| formula | theory | remark | film-normal component of the film material's bulk static dielectric tensor | ion-clamped dielectric constant of the film's bulk crystal perpendicular to the film plane |
|---|---|---|---|---|
| tetragonal HfO2(100) (distorted by relaxation)/TiN(100) interface | r2SCAN+rVV10 | this method missed its lab check | 89.9 | 4.92 |